formula; symmetry; case; theory; result; expt.
HfZr2NbN4; R3m; -; DFT-PBEsol; "density of states within about 0.2 eV of the Fermi level 0.358 states/eV per atom; shear modulus (Hill average) 162.9 GPa; Young's modulus (Hill average) 410.7 GPa; elastic constant C11 488.1 GPa; elastic constant C12 163.6 GPa; elastic constant C13 207.4 GPa"; -
AlZr2Ti; P4/mmm; lattice parameters set to MgZr2Ti values; N12-SX; "density of states within about 0.2 eV of the Fermi level 0.602 states/eV per atom; mean Fermi velocity 4.302 10⁵ m/s"; -
YHfN; P-6m2; -; r2SCAN+SOC; density of states within about 0.2 eV of the Fermi level 0.412 states/eV per atom; -
Ag2Cu3Al3; R32; lattice parameters set to Ag2Zn3Al3 values; DFT (LDA); density of states within about 0.2 eV of the Fermi level 0.307 states/eV per atom; -
manganese aluminum; Pm-3m; -; optB86b-vdW; "density of states within about 0.2 eV of the Fermi level 1.193 states/eV per atom; mean Fermi velocity 2.308 10⁵ m/s; spin polarisation near the Fermi level -63.75 %; largest spin moment on one atom 1.988 μB"; MnAl (τ, P4/mmm): ordered moment = 1.94 μB (for Mn)
Ta2NbMo3; R-3m; -; HSEsol+SOC; density of states within about 0.2 eV of the Fermi level 0.516 states/eV per atom; -
Ag5Pt; Cmmm; -; DFT-HSE06; density of states within about 0.2 eV of the Fermi level 0.221 states/eV per atom; -
HfMoCN; P3m1; -; r2SCAN-L; density of states within about 0.2 eV of the Fermi level 0.381 states/eV per atom; -
BaRh3B2; P6/mmm; (0001) plane strained biaxially by +2%, remaining dimensions unchanged; DFT-HSE06; "density of states within about 0.2 eV of the Fermi level 0.231 states/eV per atom; energy relative to the unstrained cell 15.37 meV/atom; mean in-plane stress, positive in tension 8.514 GPa"; -
NaMoCl6; R-3; +2% uniaxial strain along [0001]; DFT-r2SCAN; "density of states within about 0.2 eV of the Fermi level 0.596 states/eV per atom; spin polarisation near the Fermi level 100 %; largest spin moment on one atom 0.838 μB; energy relative to the unstrained cell 0.593 meV/atom; uniaxial stress, positive in tension 0.382 GPa"; -
CaAuZn2Sn; I4mm; -; LAK; density of states within about 0.2 eV of the Fermi level 0.389 states/eV per atom; -
discandium carbide(11-20) surface; P-3m1; 8.2 Å slab; SOGGA; density of states within about 0.2 eV of the Fermi level 0.845 states/eV per atom; -